First-principles data

HSE06 + spin-orbit coupling predicts that mobile electrons in glaserite-type K3O8ScV2 has a highest power factor over relaxation time (300 K) of 10 ×10¹⁰ W/(m K² s), a highest power factor over relaxation time (600 K) of 24 ×10¹⁰ W/(m K² s) and a highest power factor over relaxation time (900 K) of 33 ×10¹⁰ W/(m K² s). r²SCAN + spin-orbit coupling gives holes in CdCON2H4Cl2 (space group P-1) (remark: The holes are so heavy that they may hop rather than move in bands, which the calculation assumes) a highest power factor over relaxation time (300 K) of 5.6 ×10¹⁰ W/(m K² s), a highest power factor over relaxation time (600 K) of 4.8 ×10¹⁰ W/(m K² s) and a highest power factor over relaxation time (900 K) of 4.0 ×10¹⁰ W/(m K² s). HSE06 + spin-orbit coupling predicts that mobile electrons in Ca2O3Sr (space group P-3m1, trigonal) has a highest power factor over relaxation time (300 K) of 11 ×10¹⁰ W/(m K² s), a highest power factor over relaxation time (600 K) of 30 ×10¹⁰ W/(m K² s) and a highest power factor over relaxation time (900 K) of 53 ×10¹⁰ W/(m K² s). r²SCAN + spin-orbit coupling predicts that hole carriers in C5H8LiNO4 (space group P1, triclinic) (remark: The holes are so heavy that they may hop rather than move in bands, which the calculation assumes) has a highest power factor over relaxation time (300 K) of 8.0 ×10¹⁰ W/(m K² s), a highest power factor over relaxation time (600 K) of 8.0 ×10¹⁰ W/(m K² s) and a highest power factor over relaxation time (900 K) of 7.3 ×10¹⁰ W/(m K² s). HSE06 + spin-orbit coupling predicts that holes in LaInTe2 (space group Amm2) has a highest power factor over relaxation time (with a coefficient of at least 100 microvolt per K, 300 K) of 6.2 ×10¹⁰ W/(m K² s), a highest power factor over relaxation time (with a coefficient of at least 100 microvolt per K, 600 K) of 18 ×10¹⁰ W/(m K² s) and a highest power factor over relaxation time (with a coefficient of at least 100 microvolt per K, 900 K) of 42 ×10¹⁰ W/(m K² s). HSE06 + spin-orbit coupling predicts that hole carriers in SiSe (silicon monoselenide) (space group Cmc2_1, orthorhombic) has a highest power factor over relaxation time (300 K) of 6.6 ×10¹⁰ W/(m K² s), a highest power factor over relaxation time (600 K) of 16 ×10¹⁰ W/(m K² s) and a highest power factor over relaxation time (900 K) of 27 ×10¹⁰ W/(m K² s). r²SCAN + spin-orbit coupling predicts that hole carriers in FNaO4SZn (space group C2/c, monoclinic) has a highest power factor over relaxation time (300 K) of 21 ×10¹⁰ W/(m K² s), a highest power factor over relaxation time (600 K) of 25 ×10¹⁰ W/(m K² s) and a highest power factor over relaxation time (900 K) of 25 ×10¹⁰ W/(m K² s). r²SCAN + spin-orbit coupling predicts that holes in α-Zr2O(PO4)2 (space group C2/m) has a highest power factor over relaxation time (300 K) of 10 ×10¹⁰ W/(m K² s), a highest power factor over relaxation time (600 K) of 18 ×10¹⁰ W/(m K² s) and a highest power factor over relaxation time (900 K) of 21 ×10¹⁰ W/(m K² s). HSE06 + spin-orbit coupling gives mobile electrons in ordered GeSe0.5S0.5 (space group P2_1/m, monoclinic) a highest power factor over relaxation time (300 K) of 27 ×10¹⁰ W/(m K² s), a highest power factor over relaxation time (600 K) of 61 ×10¹⁰ W/(m K² s) and a highest power factor over relaxation time (900 K) of 95 ×10¹⁰ W/(m K² s). r²SCAN + spin-orbit coupling predicts that hole carriers in BrDyS (space group Pmmn, orthorhombic) has a highest power factor over relaxation time (with a coefficient of at least 100 microvolt per K, 600 K) of 16 ×10¹⁰ W/(m K² s). HSE06 + spin-orbit coupling gives mobile electrons in AsIn3Se4Zn (space group P1, triclinic) a highest power factor over relaxation time (300 K) of 1.4 ×10¹⁰ W/(m K² s), a highest power factor over relaxation time (600 K) of 3.9 ×10¹⁰ W/(m K² s) and a highest power factor over relaxation time (900 K) of 6.9 ×10¹⁰ W/(m K² s). HSE06 + spin-orbit coupling predicts that hole carriers in La2O9SiTi2 (space group C2/m, monoclinic) has a highest power factor over relaxation time (300 K) of 8.5 ×10¹⁰ W/(m K² s), a highest power factor over relaxation time (600 K) of 12 ×10¹⁰ W/(m K² s) and a highest power factor over relaxation time (900 K) of 14 ×10¹⁰ W/(m K² s). r²SCAN + spin-orbit coupling gives hole carriers in Cs2HgO2 (space group I4/mmm, tetragonal) a highest power factor over relaxation time (300 K) of 25 ×10¹⁰ W/(m K² s), a highest power factor over relaxation time (600 K) of 47 ×10¹⁰ W/(m K² s) and a highest power factor over relaxation time (900 K) of 55 ×10¹⁰ W/(m K² s). r²SCAN + spin-orbit coupling gives electrons in BiGa2O2(AsO4) (space group C2/c) a highest power factor over relaxation time (300 K) of 3.3 ×10¹⁰ W/(m K² s), a highest power factor over relaxation time (600 K) of 8.8 ×10¹⁰ W/(m K² s) and a highest power factor over relaxation time (900 K) of 15 ×10¹⁰ W/(m K² s). HSE06 + spin-orbit coupling gives electrons in Mg2ZnP2 (space group P3m1) a highest power factor over relaxation time (with a coefficient of at least 100 microvolt per K, 300 K) of 14 ×10¹⁰ W/(m K² s) and a highest power factor over relaxation time (with a coefficient of at least 100 microvolt per K, 600 K) of 50 ×10¹⁰ W/(m K² s). HSE06 + spin-orbit coupling predicts that hole carriers in ordered BeSe0.5S0.5 (space group P-4m2, tetragonal) has a highest power factor over relaxation time (with a coefficient of at least 100 microvolt per K, 300 K) of 8.3 ×10¹⁰ W/(m K² s) and a highest power factor over relaxation time (with a coefficient of at least 100 microvolt per K, 600 K) of 32 ×10¹⁰ W/(m K² s).